Simulation summary

Stillinger-Weber (force field) gives Cd1 Te2 Zn1 [I-42d, no. 122] a unit cell volume (16 atoms) of 497.0 Å³ and a volume per atom of 31.06 Å³.

DFT (PBEsol) predicts that Al1 B2 N2 P1 [I-4m2, no. 119] has a unit cell volume of 111.7 Å³ and a number of formula units Z of 2.

HSEsol gives Co3 Cu1 Mo2 [R-3m, no. 166] (remark: doubtful: the cells may be in different spin or electronic states, so their differences needn't come from the stated change) a unit cell volume (hexagonal axes, 18 atoms) of 221.9 Å³.

DFT (r2SCAN) gives Cs2 O6 P1 Sb1 [Cmcm, no. 63] a unit cell volume (40 atoms) of 741.6 Å³ and a volume per atom of 18.54 Å³.

DFT (r2SCAN) gives Rh4Zn3Si [R-3m] a unit cell volume (hexagonal axes) of 312.2 Å³ and a number of atoms in the cell of 24.

PET-OMAD-S (machine-learned potential) gives Ge2 Si2 Ti1 Zr1 [F222, no. 22] a unit cell volume (24 atoms) of 380.7 Å³.

MACE-MPA-0 (machine-learned potential) gives Al1 In1 O3 [C2/m, no. 12] a unit cell volume of 224.9 Å³ and a number of atoms in the cell of 20.

DFT (r2SCAN) predicts that Ca3 Se1 Si1 [Imma, no. 74] has a unit cell volume of 618.5 Å³ and a number of atoms in the cell of 20.